First-principles data

Ga2 La1 Pt2 Sc1 in P-3m1, #164 by r²SCAN -> λ at the reflectance dip 530 nm, reflectance R(λ_dip) 38 %
Co2 Nb1 in P63/mmc, #194 by r²SCAN (remark: doubtful: it includes the strain energy of another functional's geometry) -> formation enthalpy 0.0 eV atom⁻¹; vs observed: Co2 Nb1 (Fd-3m): formation enthalpy -13.7 kcal/mol, or -0.198 eV/atom (298 K)
SrInSn in P-6m2 by r²SCAN -> absolute value of the nuclear quadrupole coupling constant of indium 25.6 MHz, highest nuclear quadrupole resonance frequency of indium 4.27 MHz, tin electric field gradient (Vzz) -12.1 ×10²¹ V/m², asymmetry parameter of the electric field gradient at Sn 0.00
As7 Cd4 Ce1 Li1 Sr4 in R3m, #160 by r²SCAN -> energy relative to the most stable decomposition products 27 meV/atom, energy of cohesion 3.21 eV atom⁻¹
Cs2 Hf1 S4 Se1 Zn2 in C2/c, #15 by r²SCAN -> volume per atom 28 A^3/atom
(SiO2)0.656(TiO2)0.194(P2O5)0.075(ZrO2)0.075 glass by r²SCAN+rVV10 (remark: a learned potential made the glass) -> harmonic specific heat at 100 K 0.255 J/(g K), harmonic specific heat at 150 K 0.394 J/(g K), harmonic specific heat at 200 K 0.509 J/(g K), harmonic specific heat at 250 K 0.604 J/(g K), harmonic specific heat at 300 K 0.683 J/(g K), harmonic specific heat at 400 K 0.800 J/(g K)
calcium aluminum silicon nitride (CaAlSiN3) in Cc, #9 by LAK -> formation enthalpy -1.4 eV atom⁻¹
Ga1 In1 Te3 in Cc, #9 by r²SCAN+rVV10 -> absolute value of the nuclear quadrupole coupling constant of gallium 16.5 MHz, highest nuclear quadrupole resonance frequency of gallium 8.39 MHz